Calculated properties

With r2SCAN meta-GGA, we obtain for tetragonal KScO2 in P4/nmm, #129 a unit cell volume (Z = 2) of 133.0 Å³ and a volume per atom of 16.62 Å³.

Calculations on tetragonal LaSc5Zn6 in P4/mmm, #123 with r2SCAN meta-GGA yield a cell volume V (12 atoms) of 235.4 Å³.